Na3SbS3 [P213] | r²SCAN | V/N 23.2 Å³ per atom
hexagonal InNb₃S₆ [P6₃/mcm] | r²SCAN | CIE L* 68 | CIE a* -3 | b* value -3 | CIE 1976 a,b chroma 4
rhombohedral Sc₂SbTe [R3m], neutral Sc_Te, 28 atoms per supercell | r²SCAN | density of states N(E) averaged over approximately EF ± 0.4 eV 0.758 states/eV per atom
RhSnS [P21/c], at 600 K | r²SCAN | lattice thermal conductivity (kL) 6.7 W/mK | κL (isotopically pure) 6.8 W/mK | lattice thermal conductivity at a grain size of 100 nm 3.9 W/mK | thermal diffusivity α (lattice only) 3.1 mm²/s | CV per unit volume 2.16 MJ/(m³ K) | heat-capacity-weighted phonon–phonon linewidth in per cent of frequency 1.5
tetragonal MnPd₅Ag₂ [I4/mmm] | r²SCAN | modulus of rigidity 46.1 GPa | Young's modulus 126 GPa | negative ratio of transverse to axial strain 0.36 | mass per unit volume 10.8 g/cm^3 | bulk modulus −V(∂P/∂V) 149 GPa | universal elastic anisotropy index 1.8
tetragonal YZrP [I4/mmm] | r²SCAN | plasma energy ħω_p 3.68 eV | RMS Fermi velocity 4.05 ×10⁵ m/s | ρ0 × λ 16.4 ×10⁻¹⁶ Ω m² | minimum plasma energy ħω_p 2.44 eV | highest plasma frequency ωp in any direction 4.17 eV | best-axis ρλ 13.3 ×10⁻¹⁶ Ω m²
Sr6Zn5Al [Cmmm] | r²SCAN | plasma energy ħω_p 3.66 eV | RMS Fermi velocity 4.74 ×10⁵ m/s | ρ0 × λ 19.5 ×10⁻¹⁶ Ω m² | minimum plasma energy ħω_p 3.54 eV | highest plasma frequency ωp in any direction 3.76 eV | best-axis ρλ 18.1 ×10⁻¹⁶ Ω m²
tetragonal K₂BaIrO₄ [I4̄m2], (001)-plane biaxial strain: +2%, cell clamped out of plane | HSE (remark: doubtful: two programs disagree under PBEsol) | theoretical band gap 2.41 eV
C14H8CdN4O4 [P21/c] | r2SCAN+rVV10 | energy separation between the two highest valence bands 0.00 eV
orthorhombic NbRhP₂ [Pnma] | r²SCAN | average interband ε₂ between 800 and 2500 nm 32
hexagonal BaCa₂Bi₃ [P6₃/mcm] | r²SCAN | electric field gradient Vzz at the Bi site 105.90 10²¹ V/m² | asymmetry parameter of the electric field gradient at the bismuth site 0.05 | highest nuclear quadrupole resonance frequency of ²⁰⁹Bi 180.1 MHz
orthorhombic Hg₄TeS₃ [Pmn2₁] | HSE06+SOC | smallest eigenvalue of the electron effective-mass tensor 0.041 m₀ | largest principal electron effective mass 0.044 m₀ | electron density-of-states effective mass 0.035 m₀ | effective density of states in the conduction band at room temperature 1.6e+17 cm^-3 | mh 0.78 m₀ | smallest principal hole effective mass 0.45 m₀
orthorhombic Mg₂CdS₃ [Fdd2], N_S, crystallographic site 16b, atomic coordinates (0.0, 0.25, 0.37) | r2SCAN with HSE06 band edges | number of unpaired electrons per defect of charge +3 2 | number of unpaired electrons per defect of charge +2 1 | number of unpaired electrons per defect of charge +1 0.00 | number of unpaired electrons per defect of charge 0 1 | number of unpaired electrons per defect of charge -1 0.00
Ti2Co3Si [P63/mmc] | r²SCAN | B0 214 GPa
Ca2Pt4AgSb3 [P-4m2], 121Sb Mössbauer spectrum | r²SCAN | mean IS (vs. InSb) 1.86 mm/s
monoclinic Fe₇Ni₃ [C2/m], [001] axis strained uniaxially by +1% | GGA-PBEsol | d_max from Ni to its first coordination shell 2.537 angstrom | ⟨ε⊥⟩ -0.241 %